{"compound": "orthorhombic NaBr·H2O", "space_group": "Pmma", "method": "r2SCAN+rVV10", "absolute value of the nuclear quadrupole coupling constant of oxygen [MHz]": 8.83, "highest nuclear quadrupole resonance frequency of oxygen [MHz]": 2.42, "zz component of the H electric-field-gradient tensor in its principal axis system [×10²¹ V/m²]": 3.80, "asymmetry parameter of the electric field gradient at H": 0.13, "absolute value of the nuclear quadrupole coupling constant of hydrogen [MHz]": 0.263, "highest nuclear quadrupole resonance frequency of hydrogen [MHz]": 0.205}
{"compound": "Ba2CaAl2As4", "space_group": "C2/m", "method": "r2SCAN and r2SCAN+rVV10", "static dielectric constant ε0": 16.7}